DFT results

crystal & space group & case & method & remark & electron effective mass m* [mₑ] & measured \\
\hline
cubic perovskite potassium magnesium hydride & - & - & DFT (PBEsol) & - & 0.35 & - \\
Mg$_{2}$P$_{2}$Se$_{6}$ & #148 & - & r2SCAN meta-GGA & - & 0.68 & - \\
zinc indium sulfide & #160 & - & r2SCAN+rVV10 & - & 0.18 & - \\
ordered Sc$_{0.5}$In$_{0.5}$N & #115 & - & mBJ & - & 0.35 & - \\
ZnN$_{2}$H$_{4}$Te & #4 & - & DFT-LDA & - & 0.41 & - \\
α-NaFeO2-type potassium bismuth sulfide & - & - & DFT (PBE) & - & 0.25 & - \\
cubic boron nitride & - & +1% (111) biaxial strain & DFT (PBEsol) & - & 0.38 & - \\
potassium auride oxide & #221 & - & mBJ & - & 0.52 & - \\
zinc sulfide & #216 & fixed ZnSe cell & rSCAN & - & 0.17 & unstrained ZnS (cubic, F-43m): electron mass 0.34 m_e \\
NaH & Fm-3m & - & DFT (PBE) & - & 0.48 & - \\
LuAlSe3 & C2/m & - & RPBE & - & 0.55 & - \\
α-AlF3 & R-3c & - & DFT (PBEsol) & - & 0.54 & - \\
GaBNP & #156 & +1.2% (0001) biaxial strain & DFT (PBEsol) & - & 0.23 & - \\
SnZrBa$_{2}$O$_{6}$ & #225 & at p = 8 GPa & DFT (PBEsol) & - & 0.46 & - \\
AlB$_{2}$N$_{2}$P & #119 & +2.4% equibiaxial strain in (001), other strain components zero & DFT (PBEsol) & - & 0.36 & - \\
ferroelectric LiNbO3 & R3c & at 4 GPa & DFT (PBEsol) & doubtful & 1.04 & - \\